First-principles data

| crystal | space group | system | theory | result |
|---|---|---|---|---|
| phenakite (beryllium orthosilicate) | - | temperature: 300, bands: hse06, carriers: holes, doping: 19 | AMSET (r2SCAN's bands fitted to HSE06's, with spin-orbit coupling) | AMSET-calculated hole mobility μ_h at 300 K 40 cm²/Vs; hole mobility μ_h at 300 K along the second-highest-mobility axis (AMSET) 46 cm²/Vs; polar optical phonon (POP) fraction of intrinsic hole scattering at 300 K 83 %; hole drift mobility μ computed using AMSET at a carrier density of 10¹⁹ cm⁻³ and 300 K 7 cm²/Vs; AMSET electrical conductivity at 300 K for a hole concentration of 10¹⁹ cm⁻³ 11 S/cm; p-type Seebeck coefficient S (10¹⁹ cm⁻³, 300 K, AMSET) 489 μV/K |
| tetragonal ZnGa2GeN4 | P-42m, #111 | temperature: 300, carriers: holes, doping: 19 | AMSET in r2SCAN with spin-orbit coupling | AMSET-calculated hole mobility μ_h at 300 K 173 cm²/Vs; p-type Seebeck coefficient S (10¹⁹ cm⁻³, 300 K, AMSET) 258 μV/K; maximum p-type power factor at 300 K from AMSET 13.6 μW/(cm K²) |
| MgH2 | Pa-3 | temperature: 300, carriers: holes, doping: 19 | AMSET in r2SCAN with spin-orbit coupling | AMSET-calculated hole mobility μ_h at 300 K 74 cm²/Vs; p-type Seebeck coefficient S (10¹⁹ cm⁻³, 300 K, AMSET) 203 μV/K; maximum p-type power factor at 300 K from AMSET 6.2 μW/(cm K²) |
| mullite-type Bi2Al4O9 | - | temperature: 300, bands: hse06, carriers: holes, doping: 19 | AMSET (r2SCAN's bands fitted to HSE06's, with spin-orbit coupling) | AMSET-calculated hole mobility μ_h at 300 K 9 cm²/Vs; hole mobility μ_h at 300 K along the second-highest-mobility axis (AMSET) 5 cm²/Vs; polar optical phonon (POP) fraction of intrinsic hole scattering at 300 K 99 %; inverse hole lifetime due to polar phonons in the impurity-free crystal at 300 K 111.0 per ps; hole drift mobility μ computed using AMSET at a carrier density of 10¹⁹ cm⁻³ and 300 K 9 cm²/Vs; AMSET electrical conductivity at 300 K for a hole concentration of 10¹⁹ cm⁻³ 14 S/cm |